1. Pb2MnO3 (space group Immm, #71): rMS-RPBEl (remark: not the ground state) calculated E_gap 0.00 eV
2. NiS3O9 (space group Cc, #9): r2SCAN+U hole band mass in a direction inclined at 11° to [001] 4.9 m₀, hole mass along the b-axis 7.3 m₀, hole mass 11° off the bc-plane normal 7.7 m₀
3. Zn3S2Se (space group P3m1, #156), -1.5% equibiaxial strain in (0001): GGA-PBEsol lowest optical phonon frequency at Γ (imaginary shown as negative) 52.53 cm^-1, Tr(κL)/3 at room temperature 18.59 W/(m·K), 300 K lattice thermal conductivity (LTC) transverse to the c axis 19.40 W/(m·K), phonon thermal conductivity along the c-axis at room temperature 16.98 W/(m·K), κl,avg (300 K, no isotope scattering) 19.61 W/(m·K)
4. BiAsS3 (space group Pnma, #62), hole-type charge carriers: HSE06+SOC Seebeck coefficient α for a doping density of 1e+18/cm³ at room temperature 620 uV/K, Seebeck coefficient α for a doping density of 1e+19/cm³ at room temperature 422 uV/K, Seebeck coefficient α for a doping density of 1e+20/cm³ at room temperature 234 uV/K, Seebeck coefficient α for a doping density of 1e+21/cm³ at room temperature 66 uV/K
5. K2Zn(CN)4 (space group Fd-3m): RPBE elastic stiffness coefficient c33 21.3 GPa, elastic stiffness coefficient c44 4.2 GPa, elastic stiffness coefficient c66 4.2 GPa
6. Hg2V3Cl8 (space group C2/m): HSE06 hybrid DFT calculated bandgap Eg for a single spin orientation 1.79 eV
7. Tl4NpO5 (space group I4/m, #87): r2SCAN+rVV10 magnetization M 0.00 Bohr magnetons per atom
8. SrC4O4·3H2O (space group P-1, #2): r2SCAN+rVV10 ΔE_hull 165 meV/atom, cohesive energy per atom 4.89 eV/atom, theoretical density 2.41 g cm⁻³
9. LiAg6F12 (space group R-3, #148), (12-32) surface: r2SCAN meta-GGA WF 6.78 eV
10. Ti4Rh5Al (space group P4/mmm, #123): r2SCAN meta-GGA real part ε1 of the complex permittivity for 633 nm light 1.4, imaginary part of the relative permittivity at 633 nm 20
11. CdSb2O6 (space group P-31m, #162), (0001) surface, terminated at a different atomic plane: r2SCAN meta-GGA (remark: may be polar) surface formation energy 1.74 J/m2
12. V5W2Mo4 (space group C2/m, #12): r2SCAN meta-GGA single-crystal elastic constant C44 65.2 GPa, single-crystal elastic constant C55 69.8 GPa, single-crystal elastic constant C66 61.6 GPa, single-crystal elastic constant C15 -24.7 GPa, single-crystal elastic constant C25 -1.2 GPa, single-crystal elastic constant C35 24.4 GPa
13. PtCu6Zn (space group P4/mmm, #123): r2SCAN meta-GGA theoretical density 10.90 g cm⁻³, average nearest-neighbour interatomic distance 2.560 Å, a-axis lattice constant 5.172 Å, c 3.654 Å, avg. NN distance at the Pt site (12 neighbors) 2.600 Å
14. BiInO4 (space group Cmmm, #65): r2SCAN meta-GGA single-crystal elastic constant C11 364 GPa, single-crystal elastic constant C12 13.3 GPa, single-crystal elastic constant C13 119 GPa, single-crystal elastic constant C22 258 GPa, single-crystal elastic constant C23 123 GPa, single-crystal elastic constant C33 321 GPa
15. PtCu5Au6 (space group Immm): r2SCAN meta-GGA ΔHf -0.05 eV/atom
16. YNi2RuB (space group P4/mmm, #123): r2SCAN meta-GGA interband part of Im ε(ω) at a photon energy of 3 eV 14, interband part of Im ε(ω) at a photon energy of 5 eV 8.2